Formula; Symmetry; Case; Functional; Single-grain lattice thermal conductivity κl (a axis, 100 nm grain) [W/(m·K)]; Lattice thermal conductivity κL of an individual 100 nm crystallite along the b axis [W/(m·K)]; Single-grain lattice thermal conductivity κl (c axis, 100 nm grain) [W/(m·K)]
Ba2MnS3; Pnma; at 600 K; r²SCAN+rVV10; 0.90; 1.4; 0.76